Y2C electride [No. 166]; r2SCAN+rVV10; dω/dP of the highest-frequency phonon: 6.3 cm-1/GPa; −d ln ω_max/d ln V: 1.07; lowest mode gamma of vibrations at 50 cm-1 or higher: 0.7; volumetric elastic modulus: 65 GPa
As2Se3 [No. 166]; r2SCAN+rVV10; dω/dP of the highest-frequency phonon: 2.4 cm-1/GPa; −d ln ω_max/d ln V: 0.32; lowest mode gamma of vibrations at 50 cm-1 or higher: 0.11; volumetric elastic modulus: 34 GPa [experiment: As2Se3 (amorphous): bulk modulus = 14 GPa]
IrNbSi [No. 62]; r²SCAN; dω/dP of the highest-frequency phonon: 2.9 cm-1/GPa; −d ln ω_max/d ln V: 1.67; lowest mode gamma of vibrations at 50 cm-1 or higher: 1.46; volumetric elastic modulus: 261 GPa
InAsS3 [No. 62]; r2SCAN+rVV10; dω/dP of the highest-frequency phonon: -11.2 cm-1/GPa; −d ln ω_max/d ln V: -0.67; lowest mode gamma of vibrations at 50 cm-1 or higher: -0.85; volumetric elastic modulus: 22 GPa
Ca2SiB2O7 [P-421m]; r²SCAN; dω/dP of the highest-frequency phonon: 3.1 cm-1/GPa; −d ln ω_max/d ln V: 0.40; lowest mode gamma of vibrations at 50 cm-1 or higher: 0.4; volumetric elastic modulus: 154 GPa